We ran HSE06 on NbAu$_3$Se$_3$Te [R3m] and found that its calculated band gap is 1.4 eV.
We ran HSE12 on SnGa$_2$Ir$_2$ [P-3m1] and found that its calculated band gap is 0.0 eV.
We ran TASK on AlIn$_5$P$_4$As$_2$ [P3m1] and found that its calculated band gap is 1.6 eV.
When ordered La$_2$Al$_2$Se$_{0.5}$S$_{0.5}$ [C2/m] is calculated with TPSS, the calculated band gap is 0.0 eV.